Calculated properties

MnRh2Al3 (P4/mmm)
functional: DFT-r2SCAN
Mn 3d electron count per atom (filled states): 5.9
DOS-weighted average of E − EF over occupied Mn 3d states: -2.32 eV
Rh 4d electron count per atom (filled states): 8.5
DOS-weighted average of E − EF over occupied Rh 4d states: -3.32 eV
Al 3p electron count per atom (filled states): 2.2
DOS-weighted average of E − EF over occupied Al 3p states: -4.30 eV

Y3Zn4Ga2 intermetallic (C2/m, no. 12)
functional: DFT-r2SCAN
Y 4d electron count per atom (filled states): 2.4
DOS-weighted average of E − EF over occupied Y 4d states: -2.05 eV
Zn 3d electron count per atom (filled states): 9.9
DOS-weighted average of E − EF over occupied Zn 3d states: -7.38 eV
Ga 4s electron count per atom (filled states): 1.3
DOS-weighted average of E − EF over occupied Ga 4s states: -6.61 eV

Ca2Ru2Ga (Immm)
functional: DFT-r2SCAN
Ru 4d electron count per atom (filled states): 7.6
DOS-weighted average of E − EF over occupied Ru 4d states: -2.15 eV
Ga 4s electron count per atom (filled states): 1.4
DOS-weighted average of E − EF over occupied Ga 4s states: -6.80 eV
Ga 4p electron count per atom (filled states): 2.5
DOS-weighted average of E − EF over occupied Ga 4p states: -2.57 eV

C18H15ClN2O2 (P-1, no. 2)
functional: r2SCAN+rVV10
C 2p electron count per atom (filled states): 2.7
centroid of the occupied C 2p PDOS (E_VBM = 0): -4.98 eV
H 1s electron count per atom (filled states): 0.7
centroid of the occupied H 1s PDOS (E_VBM = 0): -5.70 eV
O 2p electron count per atom (filled states): 4.7
centroid of the occupied O 2p PDOS (E_VBM = 0): -3.13 eV

Mg3AuZn2 intermetallic (Cmmm, no. 65)
functional: DFT-r2SCAN
Au 5d electron count per atom (filled states): 9.8
DOS-weighted average of E − EF over occupied Au 5d states: -5.27 eV
Zn 3d electron count per atom (filled states): 10
DOS-weighted average of E − EF over occupied Zn 3d states: -7.71 eV

La3Zn3Si2 (Cmcm)
functional: DFT-r2SCAN
Si 3p electron count per atom (filled states): 3.4
DOS-weighted average of E − EF over occupied Si 3p states: -2.20 eV

Rb2NbSBr5 (I4mm)
functional: r2SCAN+rVV10
Rb 4p electron count per atom (filled states): 6.0
centroid of the occupied Rb 4p PDOS (E_VBM = 0): -9.68 eV
Nb 4d electron count per atom (filled states): 3.7
S 3p electron count per atom (filled states): 4.4
centroid of the occupied S 3p PDOS (E_VBM = 0): -1.70 eV
Br 4p electron count per atom (filled states): 5.4

Hf6ZnAl2 intermetallic (P-62m, no. 189)
functional: DFT-r2SCAN
Hf 5d electron count per atom (filled states): 3.1
DOS-weighted average of E − EF over occupied Hf 5d states: -1.55 eV
Zn 3d electron count per atom (filled states): 9.9
DOS-weighted average of E − EF over occupied Zn 3d states: -7.47 eV
Al 3p electron count per atom (filled states): 2.4
DOS-weighted average of E − EF over occupied Al 3p states: -2.35 eV

strontium zinc rhodium oxide (Sr3ZnRhO6) (R-3c, no. 167)
functional: DFT-r2SCAN
Zn 3d electron count per atom (filled states): 9.9
DOS-weighted average of E − EF over occupied Zn 3d states: -5.70 eV
Rh 4d electron count per atom (filled states): 7.0
DOS-weighted average of E − EF over occupied Rh 4d states: -3.32 eV
O 2p electron count per atom (filled states): 5.2
DOS-weighted average of E − EF over occupied O 2p states: -2.95 eV

V2OF4 (C2/c)
functional: r2SCAN+U
V 3d electron count per atom (filled states): 3.1
centroid of the occupied V 3d PDOS (E_VBM = 0): -2.28 eV
O 2p electron count per atom (filled states): 4.7
centroid of the occupied O 2p PDOS (E_VBM = 0): -4.22 eV
F 2p electron count per atom (filled states): 5.6
centroid of the occupied F 2p PDOS (E_VBM = 0): -5.84 eV

barium yttrium aluminum sulfide (BaYAlS4) (P2_1/m, no. 11)
functional: r2SCAN+rVV10
Ba 5p electron count per atom (filled states): 6.0
centroid of the occupied Ba 5p PDOS (E_VBM = 0): -12.38 eV
Y 4d electron count per atom (filled states): 1.7
Al 3p electron count per atom (filled states): 1.7
S 3p electron count per atom (filled states): 4.9
centroid of the occupied S 3p PDOS (E_VBM = 0): -2.11 eV

Na2AgPaBr8 (P2/m)
functional: r2SCAN+rVV10
Ag 4d electron count per atom (filled states): 9.9
centroid of the occupied Ag 4d PDOS (E_VBM = 0): -2.11 eV
Pa 6d electron count per atom (filled states): 2.6
Pa 5f electron count per atom (filled states): 1.6
centroid of the occupied Pa 5f PDOS (E_VBM = 0): -2.44 eV
Br 4p electron count per atom (filled states): 5.3

raspite (PbWO4) (P2_1/c, no. 14)
functional: DFT-r2SCAN
O 2p electron count per atom (filled states): 4.8
centroid of the occupied O 2p PDOS (E_VBM = 0): -2.95 eV

BaCaLaBiO6 (P-1, no. 2)
functional: DFT-r2SCAN
Ba 5p electron count per atom (filled states): 5.9
centroid of the occupied Ba 5p PDOS (E_VBM = 0): -10.26 eV
La 5d electron count per atom (filled states): 1.3
centroid of the occupied La 5d PDOS (E_VBM = 0): -2.00 eV
La 4f electron count per atom (filled states): 0.3
centroid of the occupied La 4f PDOS (E_VBM = 0): -1.00 eV

Ca2LaMg2In2 intermetallic (R-3m, no. 166)
functional: DFT-r2SCAN
In 5p electron count per atom (filled states): 3.5
DOS-weighted average of E − EF over occupied In 5p states: -1.51 eV

HfAlB4 (P6/mmm)
functional: DFT-r2SCAN
Hf 5d electron count per atom (filled states): 3.0
DOS-weighted average of E − EF over occupied Hf 5d states: -3.72 eV
Al 3p electron count per atom (filled states): 1.4
DOS-weighted average of E − EF over occupied Al 3p states: -8.20 eV
B 2p electron count per atom (filled states): 2.7
DOS-weighted average of E − EF over occupied B 2p states: -5.27 eV

NaNdP2S6 (P-1, no. 2)
functional: DFT-r2SCAN
Nd 5d electron count per atom (filled states): 1.7
P 3p electron count per atom (filled states): 2.9
S 3p electron count per atom (filled states): 4.6
centroid of the occupied S 3p PDOS (E_VBM = 0): -2.10 eV

C2H8NO5P (P2_1/c, no. 14)
functional: r2SCAN+rVV10
C 2p electron count per atom (filled states): 2.5
centroid of the occupied C 2p PDOS (E_VBM = 0): -4.46 eV
H 1s electron count per atom (filled states): 0.5
centroid of the occupied H 1s PDOS (E_VBM = 0): -6.19 eV
P 3p electron count per atom (filled states): 1.3
centroid of the occupied P 3p PDOS (E_VBM = 0): -4.84 eV

TlAuPSe2S (C2/m, no. 12)
functional: r2SCAN+rVV10
Tl 6s electron count per atom (filled states): 2.0
centroid of the occupied Tl 6s PDOS (E_VBM = 0): -4.41 eV
Tl 6p electron count per atom (filled states): 1.0
Au 5d electron count per atom (filled states): 9.6
centroid of the occupied Au 5d PDOS (E_VBM = 0): -3.40 eV
P 3p electron count per atom (filled states): 3.0

Y2SnAs (R-3m)
functional: r2SCAN+rVV10
Y 4d electron count per atom (filled states): 2.0
Sn 5s electron count per atom (filled states): 1.4
DOS-weighted average of E − EF over occupied Sn 5s states: -7.14 eV
Sn 5p electron count per atom (filled states): 2.9
DOS-weighted average of E − EF over occupied Sn 5p states: -1.70 eV
As 4s electron count per atom (filled states): 1.5

slawsonite (SrAl2Si2O8)
functional: DFT-r2SCAN
Al 3p electron count per atom (filled states): 0.7
centroid of the occupied Al 3p PDOS (E_VBM = 0): -3.38 eV
Si 3p electron count per atom (filled states): 0.9
centroid of the occupied Si 3p PDOS (E_VBM = 0): -3.86 eV
O 2p electron count per atom (filled states): 5.2
centroid of the occupied O 2p PDOS (E_VBM = 0): -2.28 eV

palladium bismuth arsenide (Pd4BiAs) (P2_1/m, no. 11)
functional: DFT-r2SCAN
As 4s electron count per atom (filled states): 1.6
DOS-weighted average of E − EF over occupied As 4s states: -12.08 eV
As 4p electron count per atom (filled states): 3.3
DOS-weighted average of E − EF over occupied As 4p states: -5.04 eV

CdCr2SeS3 (Imm2, no. 44)
functional: DFT-r2SCAN
Cd 4d electron count per atom (filled states): 10
centroid of the occupied Cd 4d PDOS (E_VBM = 0): -8.22 eV
Cr 3d electron count per atom (filled states): 4.7
centroid of the occupied Cr 3d PDOS (E_VBM = 0): -2.03 eV
Se 4p electron count per atom (filled states): 4.8
centroid of the occupied Se 4p PDOS (E_VBM = 0): -2.47 eV

HgAsS2Br (P2_1/m, no. 11)
functional: r2SCAN+rVV10
Hg 5d electron count per atom (filled states): 9.9
centroid of the occupied Hg 5d PDOS (E_VBM = 0): -6.55 eV
As 4s electron count per atom (filled states): 1.8
centroid of the occupied As 4s PDOS (E_VBM = 0): -10.12 eV
As 4p electron count per atom (filled states): 2.7
S 3p electron count per atom (filled states): 4.5

titanium oxide (TiO) (P-62m, no. 189)
functional: r2SCAN+U
Ti 3d electron count per atom (filled states): 2.6
DOS-weighted average of E − EF over occupied Ti 3d states: -3.12 eV
O 2p electron count per atom (filled states): 4.9
DOS-weighted average of E − EF over occupied O 2p states: -7.02 eV

Ti2Cr4Si3C3 (C2/c)
functional: DFT-r2SCAN
Ti 3d electron count per atom (filled states): 2.9
DOS-weighted average of E − EF over occupied Ti 3d states: -2.95 eV
Cr 3d electron count per atom (filled states): 5.2
DOS-weighted average of E − EF over occupied Cr 3d states: -2.87 eV
Si 3p electron count per atom (filled states): 2.9
C 2p electron count per atom (filled states): 3.2

scandium manganese carbide (Sc2Mn17C2) (C2/m, no. 12)
functional: DFT-r2SCAN
Sc 3d electron count per atom (filled states): 1.9
DOS-weighted average of E − EF over occupied Sc 3d states: -1.97 eV
Mn 3d electron count per atom (filled states): 5.7
DOS-weighted average of E − EF over occupied Mn 3d states: -2.96 eV
C 2p electron count per atom (filled states): 3.6
DOS-weighted average of E − EF over occupied C 2p states: -4.23 eV

La3Ga8Al3 intermetallic (Immm, no. 71)
functional: DFT-r2SCAN
La 5d electron count per atom (filled states): 2.3
DOS-weighted average of E − EF over occupied La 5d states: -2.67 eV
La 4f electron count per atom (filled states): 0.2
DOS-weighted average of E − EF over occupied La 4f states: -1.67 eV
Ga 4s electron count per atom (filled states): 1.0
DOS-weighted average of E − EF over occupied Ga 4s states: -6.78 eV

AcAg2BS4 (I222, no. 23)
functional: DFT-r2SCAN
Ag 4d electron count per atom (filled states): 9.8
centroid of the occupied Ag 4d PDOS (E_VBM = 0): -4.55 eV
Ac 6d electron count per atom (filled states): 1.8
Ac 5f electron count per atom (filled states): 0.4
centroid of the occupied Ac 5f PDOS (E_VBM = 0): -3.54 eV
B 2p electron count per atom (filled states): 2.3

Tl2ReBr2Cl4 (I4/mmm, no. 139)
functional: r2SCAN+rVV10
Tl 6s electron count per atom (filled states): 2.0
centroid of the occupied Tl 6s PDOS (E_VBM = 0): -3.87 eV
Tl 6p electron count per atom (filled states): 0.7
Re 5d electron count per atom (filled states): 5.0
centroid of the occupied Re 5d PDOS (E_VBM = 0): -3.05 eV
Br 4p electron count per atom (filled states): 5.3

PdRhTiSe4 (Cm)
functional: DFT-r2SCAN
Se 4p electron count per atom (filled states): 4.4
DOS-weighted average of E − EF over occupied Se 4p states: -3.89 eV

MnPd3In intermetallic (C2/c, no. 15)
functional: DFT-r2SCAN
Mn 3d electron count per atom (filled states): 5.4
DOS-weighted average of E − EF over occupied Mn 3d states: -3.42 eV
Pd 4d electron count per atom (filled states): 9.4
DOS-weighted average of E − EF over occupied Pd 4d states: -2.99 eV
In 5s electron count per atom (filled states): 1.2
DOS-weighted average of E − EF over occupied In 5s states: -6.44 eV